Calculations on V4BaO8 (C2/m, #12) with r2SCAN+U yield a bulk/shear modulus ratio of 2.28, a longitudinal wave velocity of 5.52 km s⁻¹, a transverse speed of sound of 2.90 km s⁻¹, an average sound speed v_avg of 3.25 km s⁻¹, a Debye characteristic temperature of 396 K and a minimum lattice thermal conductivity of 1.1 W m⁻¹ K⁻¹.
Calculations on Al2SrC2 (P-3m1, #164) with PET-OMat-S (machine-learned potential) yield an elastic tensor component C44 of 91.37 GPa, a ν_H of 0.158, an aggregate compressional wave velocity V_P of 7.787 km s⁻¹, a speed of sound (shear waves, polycrystal) of 4.965 km s⁻¹ and a θ_D^el of 668.4 K.
Calculations on conduction electrons in HoLiS2 (R-3m, #166) with r2SCAN + SOC yield a maximum PF/τ at room temperature of 12 ×10¹⁰ W/(m K² s), a maximum PF/τ at 600 K of 32 ×10¹⁰ W/(m K² s) and a maximum PF/τ at 900 K of 57 ×10¹⁰ W/(m K² s).
With DFT-PBEsol, we obtain for Cu3ZnMg4 (P4/mmm, #123) a volume per atom of 15.5 Å3/atom.
Calculations on TeSe2 (C2) (+1.6% uniaxial strain along [010]) with optB86b-vdW (remark: doubtful: it relaxed to a cell whose proportions differ from the given one's by over 8%) yield a lowest zone-centre optic mode frequency (negative when imaginary) of 99.15 cm^-1.
With r2SCAN with HSE06 band edges, we obtain for a Mg vacancy in MgP2O6 (C2/c, #15) (4c site (0.25, 0.25, 0)) (remark: further charges may be stable) a (1-/2-) defect level above the top of the valence band of 3.10 eV and a (1-/2-) defect level below the bottom of the conduction band of 4.64 eV.
Calculations on Pt4NbS6Se4 (P3m1, #156) (ε_[11-20] = +2.4%, uniaxial) with r2SCAN+rVV10 yield an average DOS within approximately ±0.4 eV of the Fermi level of 0.212 states/eV per atom, a total energy per atom referenced to zero strain of 4.938 meV/atom and a uniaxial stress (tension positive) of 3.287 GPa.
With HSEsol+SOC, we obtain for Ga3Tl3S3Te2Se (P31m, #157) (remark: doubtful: so small a gap may close between the k-points) a computed energy gap of 0.04 eV.
Calculations on Nb2TiN (P4/nmm, #129) (keeping the HfNb2N lattice) with DFT-r2SCAN yield a lowest zone-centre optic mode frequency (negative when imaginary) of 79.01 cm^-1.
With MACE-MPA-0+D3(BJ) (machine-learned potential), we obtain for InBPSb (R3m, #160) (ε_[0001] = -0.5%, uniaxial) a total energy per atom referenced to zero strain of 0.223 meV/atom and a uniaxial stress (tension positive) of -0.625 GPa.
With r2SCAN + SOC, we obtain for Sc2MnGe2 (P4/mbm) a MCA constant of 0.30 MJ/m³.
Calculations on Mn3Mo3B4 (Amm2, #38) with DFT-r2SCAN yield a mean Bader atomic volume of molybdenum of 12.6 Å³, a mean Bader atomic volume of manganese of 9.9 Å³ and a mean Bader atomic volume of boron of 8.8 Å³.
Calculations on TiGaTl2Br6 (P-1, #2) with DFT-HSE06 yield a largest sphere-integrated Ti moment magnitude of 0.87 Bohr magnetons.
Calculations on Sb3Te4 (R-3m, #166) with DFT-r2SCAN yield a degree of current spin polarization (negative when minority-spin dominated) of 0.00 %, a minimum plasma energy ħω_p over all directions of 4.28 eV, a largest plasma energy ħω_p along any direction of 5.98 eV, an electron mean free path–resistivity product λρ_0 of 15.3 10⁻¹⁶ Ω m², a ρ × λ (best axis) of 13.1 10⁻¹⁶ Ω m² and a ρ_0λ along the worst transport axis of 22.6 10⁻¹⁶ Ω m².
Calculations on ZnAu2PtBa6 (R3, #146) with DFT-r2SCAN yield a density of electronic states at ε_F of 0.64 per eV per atom.
Calculations on the (100) surface of A15 Ti3Sb (top layer half a layer of Ti, then Ti2Sb) with DFT-r2SCAN yield a WF of 3.39 eV.
With TASK, we obtain for Ga4InP4Sb (R3m, #160) a computed min. direct gap of 0.571 eV.
Calculations on SnNdCsS4 (P21/m, #11) with r2SCAN+rVV10 (remark: 4f levels left out) yield an energy above the convex hull of 26 meV/atom, a ρ of 4.16 g/cm^3 and a DFT+SOC formation energy of -1.459 eV per atom.
Calculations on B2 AlPd (shear strain of +2.25% between the [110] and [001] directions) with MEAM (force field) yield a total energy per atom referenced to zero strain of 1.380 meV/atom and a τ_shear of 1.487 GPa.
Calculations on Sr2Se3O8 (P-1, #2) with DFT-r2SCAN yield a number of electrons in occupied 4p states per Se atom of 2.1, an occupied Se 4p band center relative to the valence band maximum of -4.53 eV, a number of electrons in occupied 2p states per O atom of 5.0 and an occupied O 2p band center relative to the valence band maximum of -2.33 eV.
Calculations on SrLaAgTe2S (Cmcm) with HSE06 + SOC yield a Seebeck tensor component S_aa at 900 K without doping of -43 uV/K, a thermoelectric power of the undoped crystal parallel to the b axis at 900 K of 147 uV/K and a Seebeck coefficient S_c of the undoped material at 900 K of -423 uV/K.
With DFT-r2SCAN, we obtain for MoHf2B6 (P6/mmm, #191) a stiffness coefficient c11 of 596 GPa, a stiffness coefficient c12 of 95.7 GPa, a stiffness coefficient c13 of 155 GPa, a stiffness coefficient c33 of 432 GPa and a stiffness coefficient c44 of 221 GPa.
With DFT-r2SCAN, we obtain for Ni4CeB (P6/mmm, #191) an E_f of -0.42 eV per atom.
Calculations on the (110) surface of NiSbAs (Pmn21, #31) (8.9-Å-thick slab) with WC yield a WF of 4.65 eV.